1. Sr2BeSi2O7 (P-421m, tetragonal): r²SCAN, quasi-harmonic to first order direction-averaged linear expansion coefficient αL(300 K) computed with the r2SCAN functional 7.3 ×10⁻⁶ K⁻¹, r2SCAN average linear TEC in the range 300–1000 K 8.9 ×10⁻⁶ K⁻¹, average Grüneisen parameter at 300 K (r2SCAN) 1.09, thermal pressure coefficient αK_T at 300 K calculated with r²SCAN 2.40 MPa/K
2. Mg3Pd2AuH3 (P-3m1, trigonal): r²SCAN, quasi-harmonic to first order direction-averaged linear expansion coefficient αL(300 K) computed with the r2SCAN functional 22.3 ×10⁻⁶ K⁻¹, average Grüneisen parameter at 300 K (r2SCAN) 2.21
3. aluminum orthotantalate (C2/m, monoclinic): r²SCAN, quasi-harmonic to first order direction-averaged linear expansion coefficient αL(300 K) computed with the r2SCAN functional 3.4 ×10⁻⁶ K⁻¹, r2SCAN average linear TEC in the range 300–1000 K 4.8 ×10⁻⁶ K⁻¹, average Grüneisen parameter at 300 K (r2SCAN) 0.81
4. NiGa5 (I4/mcm): r²SCAN, quasi-harmonic to first order direction-averaged linear expansion coefficient αL(300 K) computed with the r2SCAN functional 18.9 ×10⁻⁶ K⁻¹, average Grüneisen parameter at 300 K (r2SCAN) 1.94, thermal pressure coefficient αK_T at 300 K calculated with r²SCAN 4.90 MPa/K